DFT results

We ran r²SCAN on NaSb₃O₄I₂ (space group P1, no. 1) and found that its magnetic moment is 0.00 μB/formula unit.

We ran r2SCAN+rVV10 on OsNiNa₂O₆ (space group P2₁/c, no. 14) and found that its magnetic moment is 0.00 μB/formula unit.

When Co₇Mo₃Nb₂Al (space group R3m, no. 160) is calculated with PW91 (remark: another spin order may be lower), the magnetic moment is 1.38 μB/formula unit.

When SrLaIn2As3 (space group P21/m) is calculated with r2SCAN+rVV10, the magnetic moment is 0.00 μB/formula unit.

When Cs₄Sb₂I₃Cl₉ (space group Amm2, no. 38) is calculated with HSEsol, the magnetic moment is 0.00 μB/formula unit.

When GaFeO₂F₂ (space group I4₁md, no. 109) is calculated with r2SCAN+U, the magnetic moment is 0.00 μB/formula unit.

We ran r²SCAN on VMn₂O₆ (space group P4₂/mnm, no. 136) and found that its magnetic moment is 0.00 μB/formula unit.

When PdTlPS₄ (space group P4₂/mcm, no. 132) is calculated with r2SCAN+rVV10, the magnetic moment is 0.00 μB/formula unit.

When PtCd₂Te₂Br₄ (space group P3̄m1, no. 164) is calculated with vdW-DF3-opt2, the magnetic moment is 0.00 μB/formula unit.

We ran optB88-vdW on B2 RhFe (space group Pm3̄m, no. 221) and found that its magnetic moment is 4.21 μB/formula unit.

When LaAsO₄ (space group I4₁/amd, no. 141) is calculated with r²SCAN, the magnetic moment is 0.00 μB/formula unit.

When Ni₇Li (space group Fm3̄m, no. 225) is calculated with GGA-PBEsol, the magnetic moment is 3.80 μB/formula unit.

When Bi₂HoO₄Cl (space group P4/mmm, no. 123) is calculated with r2SCAN+rVV10 (remark: 4f moments left out), the magnetic moment is 0.00 μB/formula unit.

We ran r²SCAN on MgTi2CrPd2 (space group P4/mmm) and found that its magnetic moment is 0.68 μB/formula unit.

We ran WC on NiAg (space group P3m1, no. 156) (remark: another spin order may be lower) and found that its magnetic moment is 0.52 μB/formula unit.

We ran N12 on NpLi₃O₄ (space group Fmmm, no. 69) (remark: another spin order may be lower) and found that its magnetic moment is 2.0 μB/formula unit.